Calculated properties

When K2CaZr(C2O4)4·8H2O in I-4 is calculated with r2SCAN+rVV10, the 2p-projected electron count per C site in the occupied bands is 1.9, the occupied C 2p band center relative to the valence band maximum is -6.22 eV, the 2p-projected electron count per O site in the occupied bands is 4.8 and the occupied O 2p band center relative to the valence band maximum is -3.01 eV.
When Mg2Rh3Ir3B4 in Pm is calculated with DFT-r2SCAN, the 4d-projected electron count per Rh site in the occupied bands is 8.3, the centre of gravity of the occupied Rh 4d states with respect to the Fermi energy is -3.33 eV, the 5d-projected electron count per Ir site in the occupied bands is 8.0, the centre of gravity of the occupied Ir 5d states with respect to the Fermi energy is -3.62 eV, the 2p-projected electron count per B site in the occupied bands is 2.5 and the centre of gravity of the occupied B 2p states with respect to the Fermi energy is -4.96 eV.
We ran DFT-r2SCAN on ScP5 in P2_1/m and found that its 3d-projected electron count per Sc site in the occupied bands is 1.7, its occupied Sc 3d band center relative to the valence band maximum is -1.93 eV, its 3p-projected electron count per P site in the occupied bands is 3.5 and its occupied P 3p band center relative to the valence band maximum is -3.79 eV.
We ran DFT-r2SCAN on ScFe4Ga8 in I4/mmm and found that its 4p-projected electron count per Ga site in the occupied bands is 2.3 and its centre of gravity of the occupied Ga 4p states with respect to the Fermi energy is -4.32 eV.
When La4InSn3 in Pmm2 is calculated with DFT-r2SCAN, the 5d-projected electron count per La site in the occupied bands is 2.1, the centre of gravity of the occupied La 5d states with respect to the Fermi energy is -1.58 eV, the 4f-projected electron count per La site in the occupied bands is 0.1, the centre of gravity of the occupied La 4f states with respect to the Fermi energy is -1.35 eV, the 5s-projected electron count per In site in the occupied bands is 1.2 and the centre of gravity of the occupied In 5s states with respect to the Fermi energy is -5.35 eV.
When CeAgGe in P63mc is calculated with DFT-r2SCAN, the 5d-projected electron count per Ce site in the occupied bands is 2.1, the occupied Ce 5d band center relative to the valence band maximum is -2.55 eV, the 4f-projected electron count per Ce site in the occupied bands is 1.2, the occupied Ce 4f band center relative to the valence band maximum is -0.51 eV, the 4d-projected electron count per Ag site in the occupied bands is 9.7 and the occupied Ag 4d band center relative to the valence band maximum is -5.40 eV.
When RbGaSnF6 in P3 is calculated with DFT-r2SCAN, the 5s-projected electron count per Sn site in the occupied bands is 1.7, the occupied Sn 5s band center relative to the valence band maximum is -2.90 eV, the 5p-projected electron count per Sn site in the occupied bands is 0.8, the occupied Sn 5p band center relative to the valence band maximum is -3.35 eV, the 2p-projected electron count per F site in the occupied bands is 5.6 and the occupied F 2p band center relative to the valence band maximum is -3.28 eV.
We ran r2SCAN+U+rVV10 on CuSO4·5H2O in P-1 and found that its 3d-projected electron count per Cu site in the occupied bands is 9.1, its occupied Cu 3d band center relative to the valence band maximum is -3.06 eV, its 1s-projected electron count per H site in the occupied bands is 0.4, its occupied H 1s band center relative to the valence band maximum is -7.25 eV, its 3p-projected electron count per S site in the occupied bands is 1.2 and its occupied S 3p band center relative to the valence band maximum is -6.09 eV.
When Zr5Si2Sb2 in Cmce is calculated with DFT-r2SCAN, the 4d-projected electron count per Zr site in the occupied bands is 3.2, the centre of gravity of the occupied Zr 4d states with respect to the Fermi energy is -2.19 eV, the 3p-projected electron count per Si site in the occupied bands is 3.0, the centre of gravity of the occupied Si 3p states with respect to the Fermi energy is -3.25 eV, the 5s-projected electron count per Sb site in the occupied bands is 1.5 and the centre of gravity of the occupied Sb 5s states with respect to the Fermi energy is -10.08 eV.
We ran r2SCAN+U on PbCrO3 in Pm-3m and found that its 6s-projected electron count per Pb site in the occupied bands is 1.8, its centre of gravity of the occupied Pb 6s states with respect to the Fermi energy is -5.77 eV, its 6p-projected electron count per Pb site in the occupied bands is 0.9, its centre of gravity of the occupied Pb 6p states with respect to the Fermi energy is -3.77 eV, its 3d-projected electron count per Cr site in the occupied bands is 4.0 and its centre of gravity of the occupied Cr 3d states with respect to the Fermi energy is -3.24 eV.
We ran DFT-r2SCAN on DyAuGe in P63mc and found that its 5d-projected electron count per Dy site in the occupied bands is 2.2, its centre of gravity of the occupied Dy 5d states with respect to the Fermi energy is -3.71 eV, its 5d-projected electron count per Au site in the occupied bands is 9.5, its centre of gravity of the occupied Au 5d states with respect to the Fermi energy is -6.02 eV, its 4s-projected electron count per Ge site in the occupied bands is 1.4 and its centre of gravity of the occupied Ge 4s states with respect to the Fermi energy is -9.64 eV.
We ran DFT-r2SCAN on ScIrAl5 in P4/mmm and found that its 3d-projected electron count per Sc site in the occupied bands is 2.2, its centre of gravity of the occupied Sc 3d states with respect to the Fermi energy is -2.22 eV, its 5d-projected electron count per Ir site in the occupied bands is 8.2, its centre of gravity of the occupied Ir 5d states with respect to the Fermi energy is -3.85 eV, its 3p-projected electron count per Al site in the occupied bands is 2.1 and its centre of gravity of the occupied Al 3p states with respect to the Fermi energy is -3.82 eV.
When YPt2Zn2 in P2_1/m is calculated with DFT-r2SCAN, the 4d-projected electron count per Y site in the occupied bands is 2.2, the centre of gravity of the occupied Y 4d states with respect to the Fermi energy is -3.00 eV, the 5d-projected electron count per Pt site in the occupied bands is 9.2, the centre of gravity of the occupied Pt 5d states with respect to the Fermi energy is -3.36 eV, the 3d-projected electron count per Zn site in the occupied bands is 10 and the centre of gravity of the occupied Zn 3d states with respect to the Fermi energy is -7.35 eV.
When ScHf3 in P6_3/mmc is calculated with DFT-r2SCAN, the 3d-projected electron count per Sc site in the occupied bands is 1.8, the centre of gravity of the occupied Sc 3d states with respect to the Fermi energy is -1.34 eV, the 5d-projected electron count per Hf site in the occupied bands is 3.1 and the centre of gravity of the occupied Hf 5d states with respect to the Fermi energy is -1.41 eV.
We ran DFT-r2SCAN on Co2MnSn in Fm-3m and found that its 3d-projected electron count per Co site in the occupied bands is 8.0, its centre of gravity of the occupied Co 3d states with respect to the Fermi energy is -1.66 eV, its 3d-projected electron count per Mn site in the occupied bands is 5.7, its centre of gravity of the occupied Mn 3d states with respect to the Fermi energy is -2.29 eV, its 5s-projected electron count per Sn site in the occupied bands is 1.4 and its centre of gravity of the occupied Sn 5s states with respect to the Fermi energy is -8.64 eV.
When NaFe2O3 in P2_1/m is calculated with r2SCAN+U, the 3d-projected electron count per Fe site in the occupied bands is 5.9, the occupied Fe 3d band center relative to the valence band maximum is -5.35 eV, the 2p-projected electron count per O site in the occupied bands is 5.2 and the occupied O 2p band center relative to the valence band maximum is -4.21 eV.
We ran DFT-r2SCAN on LaAuS2 in Pbcm and found that its 5d-projected electron count per La site in the occupied bands is 1.8, its 4f-projected electron count per La site in the occupied bands is 0.2, its occupied La 4f band center relative to the valence band maximum is -1.69 eV, its 5d-projected electron count per Au site in the occupied bands is 9.5, its occupied Au 5d band center relative to the valence band maximum is -3.68 eV and its 3p-projected electron count per S site in the occupied bands is 4.7.
We ran r2SCAN+rVV10 on Cs2CaCdCl6 in Fm-3m and found that its 5p-projected electron count per Cs site in the occupied bands is 6.0, its occupied Cs 5p band center relative to the valence band maximum is -5.76 eV, its 4d-projected electron count per Cd site in the occupied bands is 10, its occupied Cd 4d band center relative to the valence band maximum is -6.32 eV, its 3p-projected electron count per Cl site in the occupied bands is 5.8 and its occupied Cl 3p band center relative to the valence band maximum is -0.96 eV.
When La2Cu2O5 in Cc is calculated with r2SCAN+U, the 5d-projected electron count per La site in the occupied bands is 1.2, the occupied La 5d band center relative to the valence band maximum is -3.17 eV, the 4f-projected electron count per La site in the occupied bands is 0.2, the occupied La 4f band center relative to the valence band maximum is -2.19 eV, the 3d-projected electron count per Cu site in the occupied bands is 9.2 and the occupied Cu 3d band center relative to the valence band maximum is -3.58 eV.
When BaAuF6 in C2/m is calculated with DFT-r2SCAN, the 5p-projected electron count per Ba site in the occupied bands is 6.0, the occupied Ba 5p band center relative to the valence band maximum is -10.00 eV, the 5d-projected electron count per Au site in the occupied bands is 8.3, the occupied Au 5d band center relative to the valence band maximum is -4.35 eV, the 2p-projected electron count per F site in the occupied bands is 5.6 and the occupied F 2p band center relative to the valence band maximum is -2.76 eV.
We ran DFT-r2SCAN on Ca2ScIr4Ge3 in P-4m2 and found that its 4p-projected electron count per Ge site in the occupied bands is 3.0 and its centre of gravity of the occupied Ge 4p states with respect to the Fermi energy is -4.00 eV.
We ran DFT-r2SCAN on YScGa in Pnma and found that its 4p-projected electron count per Ga site in the occupied bands is 2.8 and its centre of gravity of the occupied Ga 4p states with respect to the Fermi energy is -1.42 eV.
When Li2FeSnO4 in C2/c is calculated with r2SCAN+U, the 3d-projected electron count per Fe site in the occupied bands is 6.2, the occupied Fe 3d band center relative to the valence band maximum is -3.18 eV, the 5s-projected electron count per Sn site in the occupied bands is 0.7, the occupied Sn 5s band center relative to the valence band maximum is -7.93 eV, the 5p-projected electron count per Sn site in the occupied bands is 0.9 and the occupied Sn 5p band center relative to the valence band maximum is -5.63 eV.
When Ba2Au3InBi4 in P-4m2 is calculated with r2SCAN+rVV10, the 5p-projected electron count per In site in the occupied bands is 2.0, the 6s-projected electron count per Bi site in the occupied bands is 1.8, the centre of gravity of the occupied Bi 6s states with respect to the Fermi energy is -11.23 eV, the 6p-projected electron count per Bi site in the occupied bands is 3.8 and the centre of gravity of the occupied Bi 6p states with respect to the Fermi energy is -3.10 eV.
When La2AgZn3Ge4 in P-4m2 is calculated with DFT-r2SCAN, the 3d-projected electron count per Zn site in the occupied bands is 9.9, the centre of gravity of the occupied Zn 3d states with respect to the Fermi energy is -8.10 eV, the 4s-projected electron count per Ge site in the occupied bands is 1.6, the centre of gravity of the occupied Ge 4s states with respect to the Fermi energy is -8.89 eV, the 4p-projected electron count per Ge site in the occupied bands is 3.3 and the centre of gravity of the occupied Ge 4p states with respect to the Fermi energy is -3.24 eV.
We ran DFT-r2SCAN on La2Cu4InGa3 in P-4m2 and found that its 4p-projected electron count per Ga site in the occupied bands is 2.5 and its centre of gravity of the occupied Ga 4p states with respect to the Fermi energy is -2.29 eV.
When Mg4Rh2In3 in C2/m is calculated with DFT-r2SCAN, the 4d-projected electron count per Rh site in the occupied bands is 8.7, the centre of gravity of the occupied Rh 4d states with respect to the Fermi energy is -2.14 eV, the 5s-projected electron count per In site in the occupied bands is 1.4, the centre of gravity of the occupied In 5s states with respect to the Fermi energy is -5.85 eV, the 5p-projected electron count per In site in the occupied bands is 2.7 and the centre of gravity of the occupied In 5p states with respect to the Fermi energy is -2.75 eV.
We ran DFT-r2SCAN on Mn5Al2B2 in Cmce and found that its 3d-projected electron count per Mn site in the occupied bands is 5.8, its centre of gravity of the occupied Mn 3d states with respect to the Fermi energy is -2.66 eV, its 3p-projected electron count per Al site in the occupied bands is 2.4, its centre of gravity of the occupied Al 3p states with respect to the Fermi energy is -3.71 eV, its 2p-projected electron count per B site in the occupied bands is 2.8 and its centre of gravity of the occupied B 2p states with respect to the Fermi energy is -4.60 eV.
When La3IrAg in Pnma is calculated with DFT-r2SCAN, the 4d-projected electron count per Ag site in the occupied bands is 9.7 and the centre of gravity of the occupied Ag 4d states with respect to the Fermi energy is -5.06 eV.
When CaRh2TeO6 in R3 is calculated with DFT-r2SCAN, the 2p-projected electron count per O site in the occupied bands is 5.0 and the occupied O 2p band center relative to the valence band maximum is -4.50 eV.
We ran DFT-r2SCAN on Ag2Mn2GeS6 in C2/m and found that its 4p-projected electron count per Ge site in the occupied bands is 2.2, its 3p-projected electron count per S site in the occupied bands is 4.7 and its occupied S 3p band center relative to the valence band maximum is -3.32 eV.
We ran r2SCAN+rVV10 on La2Te in Cmcm and found that its 5p-projected electron count per Te site in the occupied bands is 4.2 and its centre of gravity of the occupied Te 5p states with respect to the Fermi energy is -3.79 eV.